DFT results

With r2SCAN+rVV10, we obtain for amorphous HfO2-ZrO2-Al2O3 (molar ratio 55.1:32.6:12.4) (remark: a learned potential made the glass; this method failed its lab check; its conductivities tend to be low) a thermal conductivity (Allen-Feldman, 100 K) of 0.396 W m⁻¹ K⁻¹, a thermal conductivity (Allen-Feldman, 150 K) of 0.570 W m⁻¹ K⁻¹, a thermal conductivity (Allen-Feldman, 200 K) of 0.704 W m⁻¹ K⁻¹, a thermal conductivity (Allen-Feldman, 250 K) of 0.803 W m⁻¹ K⁻¹, a thermal conductivity (Allen-Feldman, 400 K) of 0.966 W m⁻¹ K⁻¹ and a thermal conductivity (Allen-Feldman, 500 K) of 1.02 W m⁻¹ K⁻¹.
With r2SCAN+rVV10, we obtain for amorphous Te73Ge14Se13 (remark: a learned potential made the glass; this method failed its lab check; its conductivities tend to be low) a thermal conductivity (Allen-Feldman, 600 K) of 0.131 W m⁻¹ K⁻¹.
Calculations on amorphous HfO2-SiO2-MgO (molar ratio 57:35:8) with r2SCAN+rVV10 (remark: a learned potential made the glass; this method failed its lab check; its conductivities tend to be low) yield a thermal conductivity (Allen-Feldman, 100 K) of 0.326 W m⁻¹ K⁻¹, a thermal conductivity (Allen-Feldman, 150 K) of 0.447 W m⁻¹ K⁻¹, a thermal conductivity (Allen-Feldman, 200 K) of 0.537 W m⁻¹ K⁻¹, a thermal conductivity (Allen-Feldman, 250 K) of 0.603 W m⁻¹ K⁻¹, a thermal conductivity (Allen-Feldman, 400 K) of 0.717 W m⁻¹ K⁻¹ and a thermal conductivity (Allen-Feldman, 500 K) of 0.756 W m⁻¹ K⁻¹.
Calculations on amorphous HfO2-Y2O3-La2O3-Al2O3 (molar ratio 64.9:16.9:12.2:6.1) with r2SCAN+rVV10 (remark: a learned potential made the glass; this method failed its lab check; its conductivities tend to be low) yield a thermal conductivity (Allen-Feldman, 600 K) of 0.922 W m⁻¹ K⁻¹.